{"compound": "Cu1 H12 I4 N4", "space_group": "C2/m", "method": "r²SCAN+U+rVV10", "energy above hull [meV/atom]": 65, "density [g/cm³]": 3.38, "formation energy with spin-orbit coupling [eV/atom]": -0.395}
{"compound": "Cs3GeTe3", "space_group": "C2/c", "method": "r²SCAN+rVV10", "energy above hull [meV/atom]": 0.0, "cohesive energy [eV/atom]": 3.00, "density [g/cm³]": 4.65, "formation energy with spin-orbit coupling [eV/atom]": -1.009}
{"compound": "F8 Ni1 Pt2", "space_group": "C2/m", "method": "r²SCAN+U", "energy above hull [meV/atom]": 111, "density [g/cm³]": 7.17, "formation energy with spin-orbit coupling [eV/atom]": -1.589}
{"compound": "Na2VO(P2O7)", "space_group": "P4bm", "method": "r²SCAN+U", "energy above hull [meV/atom]": 48, "density [g/cm³]": 2.87}